Simulation summary

Al1 Cu1 S1 Te1 in Cc
functional: DFT (r2SCAN)
conventional cell volume: 359.4 Å³
number of atoms in the cell: 16

B2 La2 N2 Pd1 Rh1 in C222
functional: r²SCAN+D3(BJ)-ATM
volume of the conventional unit cell (Z = 6): 677.8 Å³
volume per atom: 14.12 Å³

ordered Mg$_{0.75}$Zn$_{0.25}$O in P$\bar{6}$m2
functional: DFT (PBE)
conventional cell volume (8 atoms): 91.68 Å³
volume per atom: 11.46 Å³

Cl3 Ga1 V1 in Cmcm
functional: r²SCAN+U+rVV10
cell volume V (20 atoms): 494.8 Å³
volume per atom: 24.74 Å³

AlB2-type ZrB$_{2}$
functional: r²SCAN+rVV10
volume of the conventional unit cell: 30.76 Å³
number of atoms in the cell: 3

Mn6IrFeN2 in Fm-3m
functional: SevenNet-l3i5 (machine-learned potential)
unit cell volume (40 atoms): 456.9 Å³

Ba3PdIn2 in C2/c
functional: DFT (r2SCAN)
volume of the conventional unit cell (24 atoms): 913.4 Å³

Cd2 Pd1 in I4/mcm
functional: DFT (PBEsol)
volume of the conventional unit cell: 230.6 Å³
number of formula units Z: 4
volume per atom: 19.22 Å³

w-BN
functional: DFT (r2SCAN)
unit cell volume (4 atoms): 23.58 Å³

Hf1 O3 S1 Zr1 in Amm2
functional: SevenNet-0 (machine-learned potential)
unit cell volume (Z = 2): 180.9 Å³

N1 Na1 Sn1 in P6$_{3}$mc
functional: HSE06+D3
unit cell volume (6 atoms): 98.46 Å³
volume per atom: 16.41 Å³

Nb in Fddd
functional: DFT (PBEsol)
unit cell volume (8 atoms): 142.7 Å³

Hg3 Pb1 Se1 Te3 in R3m
functional: DFT (PBEsol)
unit cell volume (hexagonal axes): 853.0 Å³
number of atoms in the cell: 24

Al1 Na1 Si1 in P4/nmm
functional: DFT (r2SCAN)
unit cell volume: 123.6 Å³
number of formula units Z: 2
volume per atom: 20.60 Å³

Na4Br3Cl in Pm-3m
functional: DFT (PBEsol)
volume of the unit cell (8 atoms): 199.5 Å³

Mo1 S4 Te4 W3 in P3m1
functional: r²SCAN+D3(BJ)
volume of the conventional unit cell: 254.4 Å³
number of formula units Z: 1
volume per atom: 21.20 Å³

Mg4PdO6 in R-3c
functional: DFT (r2SCAN)
unit cell volume (hexagonal axes, Z = 6): 709.7 Å³
volume per atom: 10.75 Å³

Au1 Ca1 Cu1 Ge2 in I$\bar{4}$m2
functional: PET-OMat-S (machine-learned potential)
volume of the conventional unit cell (Z = 2): 194.6 Å³

Cu1 Mg1 O7 V2 in P2/c
functional: DFT (r2SCAN)
volume of the conventional unit cell: 815.1 Å³
number of atoms in the cell: 66

In1 Mo1 Te3 in Pm
functional: r²SCAN+rVV10
cell volume: 644.2 Å³
number of formula units Z: 4

ZrTaCSi in R3m
functional: revTPSS
unit cell volume (hexagonal axes, Z = 3): 177.9 Å³

Mg1 O4 Zn3 in P$\bar{4}$3m
functional: DFT (PBE)
volume of the conventional unit cell: 98.63 Å³
number of formula units Z: 1

Au1 Cu1 In1 in Imma
functional: DFT (LDA)
volume of the conventional unit cell: 198.3 Å³
number of formula units Z: 4

Mg1 O10 V5 in P1
functional: r²SCAN+U
cell volume V (Z = 1): 174.7 Å³